{"formula": "Y2ScNi9", "sg": "R-3m, rhombohedral", "case": "at 6 GPa", "xc": "PBEsol+DMFT", "electronic specific heat coefficient [mJ/(mol K²)]": 40.81}
{"formula": "Sc3Pd2Cu", "sg": "P4/mmm, tetragonal", "xc": "PBEsol+DMFT", "electronic specific heat coefficient [mJ/(mol K²)]": 8.610}
{"formula": "beta′-TaRu", "case": "under biaxial strain of +1% in the (100) plane", "xc": "PBEsol+DMFT", "electronic specific heat coefficient [mJ/(mol K²)]": 5.146}
{"formula": "Pd3Sb4", "sg": "C2/m, monoclinic", "case": "at 7.5 GPa", "xc": "PBEsol+DMFT", "electronic specific heat coefficient [mJ/(mol K²)]": 6.328}
{"formula": "TiNiCu2", "case": "(001)-oriented slab, ~10 Å slab cut parallel to the {001} planes of the tetragonal parent structure", "xc": "PBEsol+DMFT", "electronic specific heat coefficient [mJ/(mol K²)]": 7.144}
{"formula": "WTiO4", "sg": "I4_1md, tetragonal", "case": "+2.4% biaxial strain parallel to (001), zero out-of-plane strain", "xc": "PBEsol+DMFT", "electronic specific heat coefficient [mJ/(mol K²)]": 9.270}
{"formula": "Mn3C2", "sg": "R-3c", "xc": "PBEsol+DMFT", "electronic specific heat coefficient [mJ/(mol K²)]": 58.10}
{"formula": "TaMo3Ni2", "sg": "Fmm2, orthorhombic", "xc": "PBEsol+DMFT", "electronic specific heat coefficient [mJ/(mol K²)]": 17.376}